LaNiZn3 (space group Cmcm); DFT (r2SCAN); spectral width of the hyperbolic regime: 0.00 eV; mean imaginary dielectric constant ε₂ due to interband transitions at wavelengths of 800 to 2500 nm: 47
C₁₁H₁₅BO₃ (space group P1̄, no. 2); r²SCAN+rVV10; calculated lowest direct bandgap: 3.75 eV
Ti₄SnSiN₂ (space group P6̄m2, no. 187); DFT (r2SCAN); DOS at E_F with SOC: 0.52 per eV per atom
Ca₂Cu₄ZnSi₃ (space group P4̄m2, no. 115); DFT (r2SCAN); principal component of the electric field gradient at the calcium site: 1.14 ×10²¹ V/m²; EFG asymmetry (Ca): 0.23; unsigned quadrupole coupling constant (QCC) of Ca: 1.12 MHz; maximum calcium nuclear quadrupole resonance (NQR) frequency: 0.239 MHz; principal component of the electric field gradient at the zinc site: 1.32 ×10²¹ V/m²; EFG asymmetry (Zn): 0.00
BaRh2(SeO3)4 (space group P2/c); DFT (r2SCAN); stiffness coefficient c11: 84.3 GPa; stiffness coefficient c12: 52.1 GPa; stiffness coefficient c13: 24.8 GPa; stiffness coefficient c22: 129 GPa; stiffness coefficient c23: 45.5 GPa; stiffness coefficient c33: 118 GPa
NiMn₄O₈ (space group C2/m, no. 12), at 300 K; r²SCAN+U; 50% quantile of the κ_L-weighted phonon frequency distribution for a 100 nm grain size: 119 cm⁻¹; 90% quantile of the κ_L-weighted phonon frequency distribution for a 100 nm grain size: 346 cm⁻¹
K₅Pr₄Si₄O₁₆F (space group I4̄, no. 82); hybrid DFT (HSE06); high-frequency dielectric constant: 2.98; refraction index: 1.73; Δn: 0.003; sub-bandgap reflectance: 0.071; electronic polarisability: 40.3 Å³ per formula unit
Na₂Ru(NO)(NO₂)₄(OH)·2H₂O (space group C2/m, no. 12); DFT (r2SCAN); ΔH_f: -0.80 eV/atom
YbPuRu2 (space group R-3m); DFT (r2SCAN); partial DOS of Yb 5d states at E_F per eV and Yb atom: 0.29; partial DOS of Yb 4f states at E_F per eV and Yb atom: 1.76; partial DOS of Pu 6d states at E_F per eV and Pu atom: 0.28; partial DOS of Pu 5f states at E_F per eV and Pu atom: 0.94; partial DOS of Ru 4d states at E_F per eV and Ru atom: 0.56
LaYRhPt (space group Amm2, no. 38); DFT (r2SCAN); stiffness coefficient c44: 27.8 GPa; stiffness coefficient c55: 48.9 GPa; stiffness coefficient c66: 34.3 GPa
Li₄Mn₅O₁₀ (space group P1̄, no. 2); r²SCAN+U; DOS effective mass m_d* of the conduction band: 2.1 m_0; N_C (300 K): 7.5e+19 cm⁻³; energy distance to the next-lowest conduction band with the same spin orientation: 0.38 eV; hole effective mass m_p*: 3.6 m_0; m*_DOS,h: 7.5 m_0; valence band effective density of states N_v at 300 K: 5.2e+20 cm⁻³
Ca8Cu2Al (space group C2/m); DFT (r2SCAN); electronic density of states at the Fermi level N(E_F): 0.60 per eV per atom
Ta₄Nb₃ (space group R3̄m, no. 166); DFT (r2SCAN); 5d orbital population per Ta atom (occupied states): 4.0; Ta 5d-band center vs. E_F (occupied states): -1.67 eV; 4d orbital population per Nb atom (occupied states): 4.3; Nb 4d-band center vs. E_F (occupied states): -1.68 eV
mullite-type SmMn₂O₅; PBEsol+U, of the electrons alone, at long wavelengths; Δn: 0.331; refraction index: 2.508
Y6PdZn5 (space group Immm); DFT (r2SCAN); electronic density of states at the Fermi level N(E_F): 0.70 per eV per atom
FeCo (space group P2₁/m, no. 11); DFT (r2SCAN); spontaneous magnetization: 2.40 T; spin polarization at the Fermi level: -40 %; vs measured: FeCo (phase not stated): saturation magnetisation 2.4 T (approximate value, 50% Co)